When LaAu2 (Cmmm) is calculated with HSE, the calculated band gap is 0.00 eV. We ran HSE on C10H17NO (P-1) and found that its calculated band gap is 4.33 eV. When La4Bi2N2S (C2/m) is calculated with HSE, the calculated band gap is 0.00 eV. We ran HSE on In4AuSbAs4 (Imm2) and found that its calculated band gap is 0.00 eV. We ran r2SCAN+rVV10 on Ti5Te8 (C2/m) and found that its calculated band gap is 0.00 eV. When a slab model of the (001) surface of ZnWO4 (zinc tungstate) (~8 Å slab cut parallel to {101} of the tetragonal parent structure, with S occupying the outermost O sites) is calculated with HSE12, the calculated band gap is 2.26 eV. We ran r2SCAN+SOC on BaLaZn3In (P3m1) and found that its calculated band gap is 0.00 eV. We ran HSE on YRh2Zn4 (P4_2/mnm) and found that its calculated band gap is 0.00 eV. We ran HSE on Cs6ZnCoO5 (Cm) and found that its calculated band gap is 2.65 eV. When the Sc3Mo4 (001) surface (I4/mmm) (12.6 Å thick film) is calculated with GGA-PBEsol, the calculated band gap is 0.00 eV. When Na(O2)F2 (P-1) is calculated with r2SCAN+rVV10, the calculated band gap is 1.31 eV. We ran LDA on BaSr3In4As4 (I4mm) and found that its calculated band gap is 0.00 eV. When WFeRu6 (P4/mmm) (+1.12% shear strain between [001] and [110]) is calculated with r²SCAN (remark: not the ground state), the calculated band gap is 0.00 eV. In the lab, unstrained ZnS (2H, P63mc) shows a band gap of 3.91 eV (2 K, gap at Gamma). We ran DD-RSH-CAM on wurtzite zinc sulfide (-1% (10-10) biaxial strain) and found that its calculated band gap is 4.06 eV. We ran HSE on Rb2InH5 (P4/mmm) (on the lattice of K2InH5) and found that its calculated band gap is 2.30 eV. We ran optB88-vdW+U+SOC on Cs2MnCl5Br (I4mm) and found that its calculated band gap is 0.48 eV. We ran HSE on the (110) surface of LaYAgCu (F-43m) (5.1 Å film) and found that its calculated band gap is 0.00 eV. When C18H34N4O10U (P-1) is calculated with r2SCAN+rVV10, the calculated band gap is 2.20 eV. We ran B1WC on C6FI2N3O6 (C2) and found that its calculated band gap is 3.16 eV. We ran DD-RSH-CAM on Y2ScInN4 (Pmmm) (under 2.5 GPa) and found that its calculated band gap is 1.71 eV. We ran HSE on Bi2WO6 (C2/m) (-4.5% uniaxial strain along [010], other dimensions held) and found that its calculated band gap is 3.06 eV. As measured, unstrained SnS (herzenbergite, Pnma) has a band gap of 1.1 eV (indirect). We ran mBJ on beta-tin monosulfide (Cmcm) (+2% (010) biaxial strain) and found that its calculated band gap is 1.11 eV. We ran HSE on Na3YSi6O15 (C2/m) and found that its calculated band gap is 6.51 eV. We ran HSE on BeMg2O3 (Imm2) and found that its calculated band gap is 5.86 eV.